Computed values

Hf8C3N3S2 [P-3m1] was studied in rev-vdW-DF2, where its near-Fermi-level density of states (DOS, window half-width ≈ 0.4 eV) equals 0.289 states/eV per atom.
Within HSE06+D3, a freestanding sheet of Sn3Ge2S2Se8 [Cm] (2 layers) is found to have a cleaving energy of 0.24 J/m^2.
Within r2SCAN+SOC, Pb2Zn5S5Te2 [R3m] is found to have a V/N of 25.9 Å³ per atom.
AgNO2 [Imm2] was studied in r2SCAN+rVV10, where its E_nonpolar − E_polar equals 979 meV per atom.
AuPClF3 [Pnma] was studied in r2SCAN+rVV10, where its 1D u_rms(Au) at 0 K equals 0.044 Å, its 1D u_rms(P) at 0 K equals 0.053 Å, its 1D u_rms(Cl) at 0 K equals 0.067 Å and its 1D u_rms(F) at 0 K equals 0.075 Å.
Within r2SCAN, a (11-20)-oriented surface of BaPtZn [P-6m2] (4.4 Å film) is found to have a work function of 2.63 eV.
(212)-oriented NiGe contact on (001)-oriented germanium, with phosphorus substituted for germanium at the interface (1.55×10¹⁴ per cm²) was studied in r2SCAN (remark: the contact is strongly strained; an idealized interface; this method failed its lab check), where its energy difference ΔE (Ge site in the bulk-like region of NiGe minus main interfacial site) equals 0.23 eV.
C7H5As [Pc] was studied in HSE06+D3, where its calculated bandgap energy equals 3.25 eV.
Within r2SCAN, HfZr2Pd4As4 [Pm] is found to have a minimum Pd–As interatomic distance of 2.48 Å, a minimum Hf–As interatomic distance of 2.63 Å and a minimum Zr–As interatomic distance of 2.76 Å.
Within r2SCAN, AuCu3-type LuPd3 is found to have a reflectivity (450 nm) of 55 %, a reflectivity (550 nm) of 48 %, a reflectivity (633 nm) of 40 % and a reflectivity (650 nm) of 40 %.
LaIrPtGa5 [Imm2] was studied in r2SCAN, where its DOS at E_F equals 0.30 per eV per atom.
Zr2MoCN [C2] was studied in MACE-MPA-0 (machine-learned potential), where its formation energy equals -0.81 eV per atom.
Within r2SCAN, LaTi2Ir2 [I4/mmm] is found to have a V_zz(La) of 5.80 ×10²¹ V/m², a La-site field-gradient asymmetry parameter of 0.00, a magnitude of the La quadrupole coupling constant of 28.9 MHz, a highest zero-field quadrupole resonance frequency of the La nuclei of 6.19 MHz, a V_zz(Ti) of 3.89 ×10²¹ V/m² and a Ti-site field-gradient asymmetry parameter of 0.00.
Within r2SCAN+rVV10 with HSE06 band edges, Zr on Pr's site in PrErH2Cl4 [P-6m2] (remark: 4f levels left out) is found to have a (+/0) donor level above the valence band of 3.60 eV and a (+/0) donor level below the conduction band of 1.40 eV.
Within r2SCAN, CsUO3F [P21/m] is found to have a mean phonon frequency ⟨ω⟩ for Cs atoms of 64 cm^-1, a mean phonon frequency ⟨ω⟩ for U atoms of 146 cm^-1, a mean phonon frequency ⟨ω⟩ for O atoms of 400 cm^-1 and a mean phonon frequency ⟨ω⟩ for F atoms of 203 cm^-1.
Within r2SCAN, Na2AgNpO6 [C2/m] is found to have a conduction-band density-of-states effective mass of 2.7 m0, a N_C (300 K) of 1.1e+20 per cm³, an E_CB2 − E_CB1 of 0.38 eV, a hole mass of 2.6 m0, a m_dh* of 4.9 m0 and a 300 K effective density of valence-band states N_V of 2.7e+20 per cm³.
Within r2SCAN+rVV10, C8H24O12Si8 [R-3] is found to have a mean Bader basin volume V_Bader of H of 7.5 Å^3, a mean Bader basin volume V_Bader of Si of 3.1 Å^3, a mean Bader basin volume V_Bader of C of 14.7 Å^3 and a mean Bader basin volume V_Bader of O of 18.4 Å^3.
A (0 0 1)-oriented surface of BeSiAsP [Cc] (top layer a half-occupied layer of BeSi, then AsP, from the bulk band edges) was studied in r2SCAN, where its surface IP equals 5.00 eV.
Within r2SCAN, Cs2NaTlF6 [Fm-3m] (at 300 K) is found to have a frequency at 50% cumulative lattice thermal conductivity for 100 nm grains of 39 cm^-1 and a frequency at 90% cumulative lattice thermal conductivity for 100 nm grains of 159 cm^-1.
Within r2SCAN+rVV10, K2AcNpTe4 [P2/m] is found to have a net magnetic moment μ of 0.00 μ_B/atom.
Sn6Se5S [C2/m] was studied in r2SCAN+rVV10, where its ε′(633 nm) equals 16 and its ε_2 at 633 nm equals 39.
Free holes in Al2S3 [R-3c] was studied in r2SCAN with spin–orbit coupling, where its highest power factor normalised by the relaxation time at 300 K equals 16 ×10¹⁰ W/(m K² s), its highest power factor normalised by the relaxation time at 600 K equals 42 ×10¹⁰ W/(m K² s) and its highest power factor normalised by the relaxation time at 900 K equals 69 ×10¹⁰ W/(m K² s).
Within r2SCAN, Sc7Mg [I4mm] is found to have a formation energy of 0.07 eV per atom.
Rb2LiInAs2 [Ibam] was studied in r2SCAN+rVV10, where its conduction-band density-of-states effective mass equals 0.16 m0, its N_C (300 K) equals 1.7e+18 per cm³, its E_CB2 − E_CB1 equals 0.24 eV, its hole mass equals 0.79 m0, its m_dh* equals 1.0 m0 and its 300 K effective density of valence-band states N_V equals 2.7e+19 per cm³.
RbMg2Cl5 [Cmcm] was studied in r2SCAN+rVV10, where its minimum Mg–Cl interatomic distance equals 2.43 Å and its minimum Rb–Cl interatomic distance equals 3.16 Å.
CaV2O6 [C2/m] was studied in r2SCAN, where its minimum V–O interatomic distance equals 1.66 Å and its minimum Ca–O interatomic distance equals 2.31 Å.
Within rev-vdW-DF2, VPt5 [Cmmm] (remark: doubtful: it includes the strain energy of another functional's geometry) is found to have a formation energy of -0.35 eV per atom.
amorphous yttrium aluminum hafnium oxide (Al/(Y+Al+Hf) = 0.15, Hf/(Y+Al+Hf) = 0.13) was studied in r2SCAN+rVV10 (remark: a learned potential made the glass; this method failed its lab check; its conductivities tend to be low), where its κ_AF at 300 K equals 0.901 W/m·K and its α(300 K) equals 0.376 mm²/s.
Sr2CuO2Br2 [I4/mmm] was studied in r2SCAN+rVV10 shifted to the HSE06 gap, where its refractive index in the long-wavelength limit equals 2.01, its ε_∞ equals 4.03, its real part of the complex refractive index at 589 nm equals 2.10, its static electronic birefringence equals 0.227, its Δn(589 nm) equals 0.327 and its constringence equals 11.
Ge2SnSiO8 [Pmmm] (+1% uniaxial strain along [001]) was studied in MACE-MPA-0 (machine-learned potential), where its V/N equals 10.1 Å³ per atom.
Within r2SCAN, Ba3BiRh2O9 [P-3m1] is found to have a N(E_F) with SOC of 0.24 per eV per atom.
Within r2SCAN, Cu6AuGa [P-6m2] is found to have a bulk modulus K of 155 GPa.